DFT results

We ran DFT (r2SCAN) on Ti4Pd3Pt (Pmmm) and found that its net spin moment is 0.4 μ_B/atom.
We ran DFT (r2SCAN) on VGe (Cmcm) and found that its net spin moment is 0.0 μ_B/atom.
When Ag2FeSnS4 (Fmm2) (+2% isotropic strain within the (001) plane) is calculated with DFT (PBEsol), the net spin moment is 0.0 μ_B/atom.
We ran DFT (r2SCAN) on Mn3SiC (Cmcm) and found that its net spin moment is 1.5 μ_B/atom.
When Au2Bi3 (P63/mmc) is calculated with r2SCAN+rVV10, the net spin moment is 0.0 μ_B/atom.
When CoMnO3 (R3) is calculated with rVV10+U (remark: doubtful: the result may owe much to the strain of another method's geometry), the net spin moment is 0.8 μ_B/atom. Experiment gives CoMnO3 (ilmenite, R-3) a saturation moment per atom of 0.14 μB (approximate, per formula unit).
We ran mBEEF on MoRuIrO6 (P3m1) (+1% biaxial strain in the (0001) plane, other dimensions held) and found that its net spin moment is 0.2 μ_B/atom.
We ran r2SCAN+rVV10 on Sr3BiO (Pm-3m) and found that its net spin moment is 0.0 μ_B/atom.
When HgBeTe2 (I-42d) is calculated with r2SCAN+rVV10, the net spin moment is 0.0 μ_B/atom.
We ran r2SCAN+rVV10 on NpSe2Br2 (C2/m) and found that its net spin moment is 0.0 μ_B/atom.
We ran r2SCAN+rVV10 on Ba3SnP3 (P21/c) and found that its net spin moment is 0.0 μ_B/atom.
We ran r2SCAN+rVV10 on SbPO2F6 (P-1) and found that its net spin moment is 0.0 μ_B/atom.
We ran r2SCAN+D3(BJ) on a 2D sheet of Mo2VSe5Te (Cm) (2 monolayers) and found that its net spin moment is 0.1 μ_B/atom.
When VNi2Si2 (I4/mmm) is calculated with WC, the net spin moment is 0.2 μ_B/atom.
We ran DFT (r2SCAN) on LiPtGa (P63/mmc) and found that its net spin moment is 0.0 μ_B/atom.
When KAcRhO3 (C2/m) is calculated with DFT (r2SCAN), the net spin moment is 0.0 μ_B/atom.
When VPd6Zn (P4/mmm) is calculated with DFT (r2SCAN), the net spin moment is 0.0 μ_B/atom.
When Sb2Te2Se (P-3m1) is calculated with r2SCAN+rVV10, the net spin moment is 0.0 μ_B/atom.
We ran DFT (r2SCAN) on NaTa3Ir3CuSn2Sb2 (R3m) and found that its net spin moment is 0.0 μ_B/atom.
When AcVO3 (Pm-3m) is calculated with DFT (r2SCAN), the net spin moment is 0.0 μ_B/atom.
We ran r2SCAN+rVV10 on TlPtH2Cl8 (C2/m) and found that its net spin moment is 0.0 μ_B/atom.
When Y5Cu2Ag (I4/mcm) is calculated with DFT (r2SCAN), the net spin moment is 0.1 μ_B/atom.
We ran DFT (r2SCAN) on Ti3RhGa2 (P4/mmm) and found that its net spin moment is 0.0 μ_B/atom.
We ran DFT (r2SCAN) on VFeP (P21/m) and found that its net spin moment is 0.0 μ_B/atom.
We ran MS-PBEl on Rb2IrCl2Br4 (I4/mmm) (same cell size and shape as Cs2IrCl2Br4) and found that its net spin moment is 0.1 μ_B/atom.
We ran DFT (r2SCAN) on Ti2Pt2Ag (P4/mbm) and found that its net spin moment is 0.1 μ_B/atom.
We ran DFT (r2SCAN) on Mn4CoPtNi4 (P4/m) (+1% isotropic strain within the (001) plane) (remark: not the ground state; doubtful: the run may have ended in a false, metastable or unconverged electronic or spin state) and found that its net spin moment is 1.9 μ_B/atom.
We ran DFT (r2SCAN) on Tl4AcNp3O12 (Im-3m) and found that its net spin moment is 0.0 μ_B/atom.
When Ag2SnTe2S (Cmc21) is calculated with r2SCAN+rVV10, the net spin moment is 0.0 μ_B/atom.
When Mg6Se5S (P31m) is calculated with DFT (r2SCAN), the net spin moment is 0.0 μ_B/atom.
We ran r2SCAN+U on Rb2NpO2Br4 (C2/m) and found that its net spin moment is 0.0 μ_B/atom.
When γ-copper(I) iodide is calculated with HSE06+D3, the net spin moment is 0.0 μ_B/atom.